Calculated properties

According to MACE-MPA-0 (machine-learned potential), Fe5Pd (No. 10) has a G_VRH of 74.01 GPa, a Hill-averaged Young's modulus of 194.9 GPa, a ν (Hill average) of 0.317, a longitudinal wave velocity of the polycrystalline aggregate of 5.713 km s⁻¹, a polycrystalline transverse sound velocity of 2.959 km s⁻¹ and an elastic-constant Debye temperature TD of 423.5 K.
At the DFT (r2SCAN) level, FeRh2Zn (No. 123) shows a net magnetization of 0.00 Bohr magnetons per atom.
At the r2SCAN+U level, CuMg14HgO16 (No. 47) shows an incompressibility of 163 GPa.
According to DFT (r2SCAN), Zr2MnAg (No. 123) has a logarithmic derivative of the magnetic moment with respect to volume of 1.11 and an incompressibility K of 94.4 GPa.
According to DFT (r2SCAN), Mg3Au4Al7 (No. 12) has a modulus of rigidity of 34.8 GPa, an E of 93.1 GPa, a Poisson's coefficient ν of 0.34, a mass density of 6.98 g cm⁻³, an incompressibility K of 94.4 GPa and a universal elastic anisotropy (AU) of 0.41.
At the DFT (r2SCAN) level, W3Ir5 (Cmmm) shows a worst-axis resistivity scaling figure of merit ρ0 × λ of 11.0 ×10⁻¹⁶ Ω m².
At the DFT (r2SCAN) level, CaYPd2Si4 (No. 38) shows an average interband ε₂ between 800 and 2500 nm of 25.
According to phonons alone in r2SCAN, at 300 K, NaCl-type thorium mononitride has a r2SCAN electron mean free path at room temperature of 4.6 nm.
According to DFT (r2SCAN), K2GeAs2 (No. 72) has a clamped-ion permittivity ε∞ computed with the r2SCAN functional of 6.09.
At the r2SCAN+rVV10 level, Ba6Sb2AsI3 (No. 12) shows a magnitude of the As quadrupole coupling constant of 22.9 MHz and a highest nuclear quadrupole resonance frequency of arsenic of 11.4 MHz.
According to r2SCAN+rVV10 with HSE06 band edges, Ni on In's site in CdInAsS (R3m) has a number of unpaired spins in charge state -1 of 2.
At the DFT (r2SCAN) level, AgCuS (silver copper sulfide) (No. 62) shows a spontaneous electric polarisation (Ps) of 0.0 μC/cm².